DFT results

r2SCAN gives IrRuMgSb (space group #216) a nearest neighbours (Mg–Ir) of 2.72 Å and a nearest neighbours (Ru–Sb) of 2.72 Å.
r2SCAN gives Mn2IrNi3Ga2 (space group P-4m2) a density of states within about 0.2 eV of the Fermi level of 0.338 states/eV per atom, a spin polarisation near the Fermi level of -7.59 %, a largest spin moment on one atom of 3.739 μB and an orbital moment of the most magnetic element of 0.032 μB.
HSE06 gives MoTa$_{2}$O$_{8}$ (space group #35) a calculated least direct gap of 2.86 eV.
r2SCAN+rVV10 gives CuNaK$_{4}$O$_{2}$Se (space group #123) a field gradient Vzz (O) of 6.45 ×10²¹ V/m², a field gradient's asymmetry (O) of 0.00, a quadrupole coupling size (O) of 3.99 MHz, a highest NQR line (O) of 1.20 MHz, a field gradient Vzz (Se) of -2.19 ×10²¹ V/m² and a field gradient's asymmetry (Se) of 0.00.
r2SCAN predicts that AlGaZnGeAs$_{4}$ (space group #82) has a formation energy of -0.4 eV per atom.
PET-MAD-S 1.6 (machine-learned potential) gives ZrIn$_{2}$F$_{6}$ (space group #12) a lowest optical phonon at the zone centre (negative if imaginary) of 35.81 cm⁻¹.
r2SCAN+rVV10 gives Fm$\bar{3}$m Cu (100) grown on P2$_{1}$2$_{1}$2$_{1}$ ZnO$_{2}$H$_{2}$ (101) (remark: this method failed a lab check: work of separation) a work of separation of 0.798 J/m².
ωB97X predicts that LuGeTe3 (space group P-31m) has a calculated smallest direct gap of 5.454 eV.